formula  symmetry  case  observed  theory  remark  result
BaCu$_{2}$Zn  R3m  -  -  r2SCAN meta-GGA  -  real part of the dielectric constant at a wavelength of 633 nm -10; imaginary permittivity ε″ at 633 nm 12
Sc$_{4}$Sb$_{3}$Se  Cmmm  -  -  r2SCAN meta-GGA  -  formation energy per atom -1.29 eV/atom
Ca$_{2}$PF  Pmmn  biaxial ε$_{∥}$ = +3%, (001) plane  -  r2SCANh  -  calculated bandgap energy 2.19 eV
MnZn  P4/nmm  -  -  r2SCAN meta-GGA  -  Im ε$_{inter}$ at ħω = 3 eV 15; Im ε$_{inter}$ at ħω = 5 eV 9.0
LaAu2InGa  P4/nmm  -  -  r2SCAN meta-GGA  -  EFG tensor eigenvalue V$_{zz}$ for La 3.53 ×10²¹ V/m²; asymmetry parameter of the electric field gradient at La 0.00; La NQCC (absolute value) 17.6 MHz; highest La NQR frequency 3.77 MHz; asymmetry parameter of the electric field gradient at In 0.00
TeSe$_{2}$  C2  evaluated at temperature T = 600 K  -  r2SCAN+rVV10  -  median phonon mean free path for heat conduction 8.6 nm; κ-weighted median phonon speed 1.8 km/s; median lifetime of the phonons responsible for heat conduction 4.7 ps
Sc$_{5}$SbSe$_{5}$  C2/m  -  -  r2SCAN meta-GGA  -  per-atom electron population of the occupied Se(4p) states 4.8; occupied Se 4p band center relative to the Fermi level -4.26 eV
GdSeF  P4/nmm  -  -  PBEsol+U  -  magnetic moment per atom 2.33 Bohr magnetons per atom
Cu$_{3}$AuO$_{2}$  R-3m  temperature: 600, bands: hse06, carriers: holes, doping: 19  -  strained cells' stresses (r2SCAN+U)  -  P-wave modulus M as provided to AMSET 123 GPa
La3CuSnSe7  P6_3  (0001)-plane biaxial strain: -2.4%  -  DFT (PBEsol)  -  lowest optical phonon frequency at Γ (imaginary shown as negative) 33.79 cm^-1
scheelite-type sodium pertechnetate  I4$_{1}$/a  -  -  HSE06 hybrid DFT  -  calculated bandgap energy 4.21 eV
beta-K2SO4-type cesium selenate  -  -  formation enthalpy -272.34 kcal/mol (298 K)  r2SCAN meta-GGA  -  formation energy per atom -1.56 eV/atom
Cu$_{3}$Ta$_{6}$WO$_{19}$  P6$_{3}$/m  -  -  r2SCAN meta-GGA  -  magnetic moment per atom 0.00 Bohr magnetons per atom
In$_{6}$IrO$_{12}$  R-3  -  -  r2SCAN meta-GGA  -  volume 12.2 A^3/atom
Bi$_{5}$Sb$_{2}$O$_{12}$  C2/m  -  -  r2SCAN meta-GGA  -  D(E$_{F}$) 0.082 per eV per atom
TiNiIrSn  I-4m2  -  -  HSE06 hybrid DFT  doubtful: differences from other cells or methods may come from unequal k-meshes, smearings or other settings  lowest optical phonon frequency at Γ (imaginary shown as negative) 126.7 cm^-1
Na2CoPt2O6  C2/m  -  -  r2SCAN+U  -  electron effective mass m$_{e}$* along the b direction 1.3 m_e; effective mass m$_{n}$* for electrons 16° away from the a axis 1.4 m_e; electron effective mass at 16° from c* 3.3 m_e
Nb$_{6}$Zn$_{7}$  R-3m  dilute-limit Hf incorporation  -  r2SCAN meta-GGA  it replaces Nb  E$_{sol}$ at the solubility limit -0.16 eV; relaxation volume ΔV$_{rel}$ 3.2 Å³ per solute atom
Hf2CuSi4  Cmcm  -  -  r2SCAN meta-GGA  -  reflectivity (450 nm) 52 %; reflectivity (550 nm) 53 %; reflectivity (633 nm) 54 %; reflectivity (650 nm) 54 %
MgFeIr$_{2}$  Fm-3m  neutral Va$_{Fe}$, 32-atom supercell, referenced to the pure elements  -  SevenNet-0 (machine-learned potential)  -  formation energy 2.72 eV
Na2AuSb  Cmcm  Cr on Na's site, in the growth that favours it most  -  r2SCAN+rVV10 with HSE06 band edges  -  formation energy with the Fermi level at midgap 1.18 eV
Y6In5Al  Cmmm  -  -  r2SCAN meta-GGA  -  ħω_p 3.59 eV; root-mean-square Fermi velocity 5.39 ×10⁵ m/s; figure of merit ρ$_{0λ}$ 23.3 ×10⁻¹⁶ Ω m²; min. plasma freq. 3.57 eV; highest plasma frequency ω$_{p}$ in any direction 3.62 eV; figure of merit ρλ along the optimal transport axis 22.7 ×10⁻¹⁶ Ω m²
HgGaF6  P-1  -  -  r2SCAN shifted to the HSE06 gap  -  calculated energy difference ΔE (absorption onset minus band gap) 0.16 eV; direct absorption edge (α = 10 μm⁻¹) 2.32 eV; α$_{dir}$(589 nm) 7.4 per μm; ideal solar cell efficiency for a 0.5 μm thick absorber with direct absorption only 22.3 %
Ag$_{2}$ZnCoF$_{6}$  P2$_{1}$/c  -  -  r2SCAN+U  -  convex hull distance ΔE$_{hull}$ 0.0 meV per atom; crystal density 6.04 g/cm3